First-principles data

| compound | space group | system | method | remark | result |
|---|---|---|---|---|---|
| Y3AlO6 | Cmc21 | interstitial S | r2SCAN, against HSE06's band edges | - | donor ionisation energy (E_C − E_D) 3.99 eV; acceptor energy level E_A measured from the top of the valence band 3.61 eV; distance of the deepest charge transition level from the closer band edge 2.46 eV |
| HgCd3S4 | P-43m | interstitial Al | a hydrogen-like model (on r2SCAN+rVV10's band mass) | a hydrogen-like estimate | donor ionisation energy (E_C − E_D) 0.01 eV; distance of the deepest charge transition level from the closer band edge 0.13 eV |
| O12Ti3W2 | #60 | interstitial Rb atom (Rb_i) | r2SCAN, against HSE06's band edges | - | donor ionisation energy (E_C − E_D) 0.27 eV; distance of the deepest charge transition level from the closer band edge 0.27 eV |
| 4H-SiC | P63mc | Pt on Si's site | r2SCAN, against HSE06's band edges | - | donor ionisation energy (E_C − E_D) 1.79 eV; acceptor energy level E_A measured from the top of the valence band 1.86 eV |